Formula, Symmetry, Theory, Result
Mn2Se3, Immm, r²SCAN, conventional cell volume 215.0 Å³; number of atoms in the cell 10
TaNb2P3, Imm2, PBEsol, conventional cell volume (24 atoms) 372.4 Å³
Ca5Pd2Bi, I4/mcm, r²SCAN, conventional cell volume 913.9 Å³; number of formula units Z 4
ordered Ga0.5Al0.5N, P3m1, PBEsol, conventional cell volume 43.77 Å³; number of atoms in the cell 4; volume per atom 10.94 Å³